MgAlO(PO₄) (space group P2₁/c), n-type carriers by r2SCAN + spin-orbit coupling -> Seebeck coefficient S at T = 900 K and doping concentration 1e+18 cm⁻³ -547 μV K⁻¹, Seebeck coefficient S at T = 900 K and doping concentration 1e+19 cm⁻³ -350 μV K⁻¹, Seebeck coefficient S at T = 900 K and doping concentration 1e+20 cm⁻³ -166 μV K⁻¹
Y₂ScIn₃Te₆ (space group C2/m), p-type transport by r2SCAN + spin-orbit coupling (remark: The undoped crystal's own electrons and holes change the coefficient by 10 μV/K or more up to 10¹⁹ per cm³ at 300 K, up to 10¹⁹ at 600 K and up to 10²⁰ at 900 K, and the second set's often at heavier doping and lower temperature too. Those values, of which some even have their sign reversed, hang on the overlap, and on giving electrons and holes the same relaxation time. r2SCAN can close a real gap. HSE06 gives these bands no gap) -> Seebeck coefficient S at T = 900 K and doping concentration 1e+18 cm⁻³ 3 μV K⁻¹, Seebeck coefficient S at T = 900 K and doping concentration 1e+19 cm⁻³ 7 μV K⁻¹, Seebeck coefficient S at T = 900 K and doping concentration 1e+20 cm⁻³ 42 μV K⁻¹
NaBeB₃O₆ (space group Pna2₁), n-type carriers by HSE06 + spin-orbit coupling -> Seebeck coefficient S at T = 900 K and doping concentration 1e+18 cm⁻³ -573 μV K⁻¹, Seebeck coefficient S at T = 900 K and doping concentration 1e+19 cm⁻³ -375 μV K⁻¹, Seebeck coefficient S at T = 900 K and doping concentration 1e+20 cm⁻³ -187 μV K⁻¹
TlTbS₂ (space group R3̄m), p-type transport by r2SCAN + spin-orbit coupling -> Seebeck coefficient S at T = 900 K and doping concentration 1e+18 cm⁻³ 523 μV K⁻¹, Seebeck coefficient S at T = 900 K and doping concentration 1e+19 cm⁻³ 327 μV K⁻¹, Seebeck coefficient S at T = 900 K and doping concentration 1e+20 cm⁻³ 152 μV K⁻¹
KCuZrS₃ (space group Cmcm), n-type carriers by HSE06 + spin-orbit coupling -> Seebeck coefficient S at T = 900 K and doping concentration 1e+18 cm⁻³ -723 μV K⁻¹, Seebeck coefficient S at T = 900 K and doping concentration 1e+19 cm⁻³ -526 μV K⁻¹, Seebeck coefficient S at T = 900 K and doping concentration 1e+20 cm⁻³ -328 μV K⁻¹, Seebeck coefficient S at T = 900 K and doping concentration 1e+21 cm⁻³ -130 μV K⁻¹
C₅H₆BiCl₄N (space group Cc), n-type carriers by r2SCAN + spin-orbit coupling -> Seebeck coefficient S at T = 900 K and doping concentration 1e+18 cm⁻³ -725 μV K⁻¹, Seebeck coefficient S at T = 900 K and doping concentration 1e+19 cm⁻³ -527 μV K⁻¹, Seebeck coefficient S at T = 900 K and doping concentration 1e+20 cm⁻³ -329 μV K⁻¹, Seebeck coefficient S at T = 900 K and doping concentration 1e+21 cm⁻³ -134 μV K⁻¹
BaPtS₂ (space group Cmcm), p-type transport by r2SCAN + spin-orbit coupling (remark: The undoped crystal's own electrons and holes change the coefficient by 10 μV/K or more up to 10¹⁹ per cm³ at 300 K, up to 10²⁰ at 600 K and up to 10²⁰ at 900 K, and the second set's often at heavier doping and lower temperature too. Those values, of which some even have their sign reversed, hang on the gap, and on giving electrons and holes the same relaxation time. r2SCAN usually makes a gap too narrow. HSE06 gives these bands a gap of 0.92 eV) -> Seebeck coefficient S at T = 900 K and doping concentration 1e+18 cm⁻³ -31 μV K⁻¹, Seebeck coefficient S at T = 900 K and doping concentration 1e+19 cm⁻³ -19 μV K⁻¹, Seebeck coefficient S at T = 900 K and doping concentration 1e+20 cm⁻³ 93 μV K⁻¹, Seebeck coefficient S at T = 900 K and doping concentration 1e+21 cm⁻³ 122 μV K⁻¹
BiSc₃S₆ (space group P2₁/m), n-type carriers by HSE06 + spin-orbit coupling -> Seebeck coefficient S at T = 900 K and doping concentration 1e+18 cm⁻³ -676 μV K⁻¹, Seebeck coefficient S at T = 900 K and doping concentration 1e+19 cm⁻³ -478 μV K⁻¹, Seebeck coefficient S at T = 900 K and doping concentration 1e+20 cm⁻³ -281 μV K⁻¹, Seebeck coefficient S at T = 900 K and doping concentration 1e+21 cm⁻³ -98 μV K⁻¹
AgInTeS (space group Cc), p-type transport by r2SCAN + spin-orbit coupling (remark: The undoped crystal's own electrons and holes change the coefficient by 10 μV/K or more up to 10¹⁹ per cm³ at 900 K, and the second set's often at heavier doping and lower temperature too. Those values, of which some even have their sign reversed, hang on the gap, and on giving electrons and holes the same relaxation time. r2SCAN usually makes a gap too narrow. HSE06 gives these bands a gap of 1.09 eV) -> Seebeck coefficient S at T = 900 K and doping concentration 1e+18 cm⁻³ -18 μV K⁻¹, Seebeck coefficient S at T = 900 K and doping concentration 1e+19 cm⁻³ 462 μV K⁻¹, Seebeck coefficient S at T = 900 K and doping concentration 1e+20 cm⁻³ 299 μV K⁻¹, Seebeck coefficient S at T = 900 K and doping concentration 1e+21 cm⁻³ 142 μV K⁻¹
LiHC₂O₂ (space group P1̄), p-type transport by r2SCAN + spin-orbit coupling -> Seebeck coefficient S at T = 900 K and doping concentration 1e+18 cm⁻³ 889 μV K⁻¹, Seebeck coefficient S at T = 900 K and doping concentration 1e+19 cm⁻³ 690 μV K⁻¹, Seebeck coefficient S at T = 900 K and doping concentration 1e+20 cm⁻³ 492 μV K⁻¹, Seebeck coefficient S at T = 900 K and doping concentration 1e+21 cm⁻³ 295 μV K⁻¹
Ca11Al14O32 (space group C2), holes by HSE06 + spin-orbit coupling (remark: The holes are so heavy that they may hop rather than move in bands, which the calculation assumes) -> Seebeck coefficient S at T = 900 K and doping concentration 1e+18 cm⁻³ 785 μV K⁻¹, Seebeck coefficient S at T = 900 K and doping concentration 1e+19 cm⁻³ 587 μV K⁻¹, Seebeck coefficient S at T = 900 K and doping concentration 1e+20 cm⁻³ 389 μV K⁻¹, Seebeck coefficient S at T = 900 K and doping concentration 1e+21 cm⁻³ 197 μV K⁻¹
BaCa₂O₃ (space group P3̄m1), n-type carriers by r2SCAN + spin-orbit coupling -> Seebeck coefficient S at T = 900 K and doping concentration 1e+18 cm⁻³ -687 μV K⁻¹, Seebeck coefficient S at T = 900 K and doping concentration 1e+19 cm⁻³ -489 μV K⁻¹, Seebeck coefficient S at T = 900 K and doping concentration 1e+20 cm⁻³ -294 μV K⁻¹, Seebeck coefficient S at T = 900 K and doping concentration 1e+21 cm⁻³ -120 μV K⁻¹
TaFeP (space group Pnma), p-type transport by HSE06 + spin-orbit coupling -> Seebeck coefficient S at T = 900 K and doping concentration 1e+18 cm⁻³ -8 μV K⁻¹, Seebeck coefficient S at T = 900 K and doping concentration 1e+19 cm⁻³ -8 μV K⁻¹, Seebeck coefficient S at T = 900 K and doping concentration 1e+20 cm⁻³ -7 μV K⁻¹, Seebeck coefficient S at T = 900 K and doping concentration 1e+21 cm⁻³ -3 μV K⁻¹
HgCdO2 (space group R-3m), electrons by HSE06 + spin-orbit coupling -> Seebeck coefficient S at T = 900 K and doping concentration 1e+18 cm⁻³ -511 μV K⁻¹, Seebeck coefficient S at T = 900 K and doping concentration 1e+19 cm⁻³ -315 μV K⁻¹, Seebeck coefficient S at T = 900 K and doping concentration 1e+20 cm⁻³ -139 μV K⁻¹
Al5C3N (space group P63/mmc), holes by r2SCAN + spin-orbit coupling -> Seebeck coefficient S at T = 900 K and doping concentration 1e+18 cm⁻³ 786 μV K⁻¹, Seebeck coefficient S at T = 900 K and doping concentration 1e+19 cm⁻³ 588 μV K⁻¹, Seebeck coefficient S at T = 900 K and doping concentration 1e+20 cm⁻³ 391 μV K⁻¹, Seebeck coefficient S at T = 900 K and doping concentration 1e+21 cm⁻³ 201 μV K⁻¹
InS (space group P6₃/mmc), p-type transport by HSE06 + spin-orbit coupling -> Seebeck coefficient S at T = 900 K and doping concentration 1e+18 cm⁻³ 607 μV K⁻¹, Seebeck coefficient S at T = 900 K and doping concentration 1e+19 cm⁻³ 409 μV K⁻¹, Seebeck coefficient S at T = 900 K and doping concentration 1e+20 cm⁻³ 216 μV K⁻¹
La₂SiO₅ (space group C2/c), p-type transport by HSE06 + spin-orbit coupling -> Seebeck coefficient S at T = 900 K and doping concentration 1e+18 cm⁻³ 743 μV K⁻¹, Seebeck coefficient S at T = 900 K and doping concentration 1e+19 cm⁻³ 545 μV K⁻¹, Seebeck coefficient S at T = 900 K and doping concentration 1e+20 cm⁻³ 346 μV K⁻¹, Seebeck coefficient S at T = 900 K and doping concentration 1e+21 cm⁻³ 148 μV K⁻¹
CaFe2O4-type SrY₂O₄, p-type transport by HSE06 + spin-orbit coupling -> Seebeck coefficient S at T = 900 K and doping concentration 1e+18 cm⁻³ 803 μV K⁻¹, Seebeck coefficient S at T = 900 K and doping concentration 1e+19 cm⁻³ 605 μV K⁻¹, Seebeck coefficient S at T = 900 K and doping concentration 1e+20 cm⁻³ 408 μV K⁻¹, Seebeck coefficient S at T = 900 K and doping concentration 1e+21 cm⁻³ 217 μV K⁻¹
ordered Ba₀.₇₅Sr₀.₂₅O (space group Pm3̄m), p-type transport by HSE06 + spin-orbit coupling -> Seebeck coefficient S at T = 900 K and doping concentration 1e+18 cm⁻³ 811 μV K⁻¹, Seebeck coefficient S at T = 900 K and doping concentration 1e+19 cm⁻³ 613 μV K⁻¹, Seebeck coefficient S at T = 900 K and doping concentration 1e+20 cm⁻³ 416 μV K⁻¹, Seebeck coefficient S at T = 900 K and doping concentration 1e+21 cm⁻³ 228 μV K⁻¹
Sr3Se2S (space group P-3m1), holes by HSE06 + spin-orbit coupling -> Seebeck coefficient S at T = 900 K and doping concentration 1e+18 cm⁻³ 654 μV K⁻¹, Seebeck coefficient S at T = 900 K and doping concentration 1e+19 cm⁻³ 456 μV K⁻¹, Seebeck coefficient S at T = 900 K and doping concentration 1e+20 cm⁻³ 264 μV K⁻¹, Seebeck coefficient S at T = 900 K and doping concentration 1e+21 cm⁻³ 109 μV K⁻¹
Na2PtS2 (space group Cmc21), electrons by HSE06 + spin-orbit coupling -> Seebeck coefficient S at T = 900 K and doping concentration 1e+18 cm⁻³ -725 μV K⁻¹, Seebeck coefficient S at T = 900 K and doping concentration 1e+19 cm⁻³ -526 μV K⁻¹, Seebeck coefficient S at T = 900 K and doping concentration 1e+20 cm⁻³ -330 μV K⁻¹, Seebeck coefficient S at T = 900 K and doping concentration 1e+21 cm⁻³ -151 μV K⁻¹
BaYAgS₃ (space group Cmcm), p-type transport by HSE06 + spin-orbit coupling -> Seebeck coefficient S at T = 900 K and doping concentration 1e+18 cm⁻³ 701 μV K⁻¹, Seebeck coefficient S at T = 900 K and doping concentration 1e+19 cm⁻³ 504 μV K⁻¹, Seebeck coefficient S at T = 900 K and doping concentration 1e+20 cm⁻³ 311 μV K⁻¹, Seebeck coefficient S at T = 900 K and doping concentration 1e+21 cm⁻³ 142 μV K⁻¹
Ag₂HgSiTeSe₃ (space group Cm), p-type transport by HSE06 + spin-orbit coupling -> Seebeck coefficient S at T = 900 K and doping concentration 1e+18 cm⁻³ 333 μV K⁻¹, Seebeck coefficient S at T = 900 K and doping concentration 1e+19 cm⁻³ 502 μV K⁻¹, Seebeck coefficient S at T = 900 K and doping concentration 1e+20 cm⁻³ 311 μV K⁻¹, Seebeck coefficient S at T = 900 K and doping concentration 1e+21 cm⁻³ 122 μV K⁻¹
CdGaAsS (space group R3m), holes by r2SCAN + spin-orbit coupling (remark: The undoped crystal's own electrons and holes change the coefficient by 10 μV/K or more up to 10¹⁸ per cm³ at 900 K, and the second set's often at heavier doping and lower temperature too. Those values hang on the gap, and on giving electrons and holes the same relaxation time. r2SCAN usually makes a gap too narrow. HSE06 gives these bands a gap of 1.30 eV) -> Seebeck coefficient S at T = 900 K and doping concentration 1e+18 cm⁻³ 596 μV K⁻¹, Seebeck coefficient S at T = 900 K and doping concentration 1e+19 cm⁻³ 417 μV K⁻¹, Seebeck coefficient S at T = 900 K and doping concentration 1e+20 cm⁻³ 238 μV K⁻¹, Seebeck coefficient S at T = 900 K and doping concentration 1e+21 cm⁻³ 97 μV K⁻¹